Simulation summary

Formula & Space group & Method & net magnetic moment excluding 4f moments [μB per formula unit] & Magnetization μ₀M without 4f moments [T] \\
\hline
orthorhombic CuTmB5O10 & Ibam & r2SCAN & 1 & 0.071 \\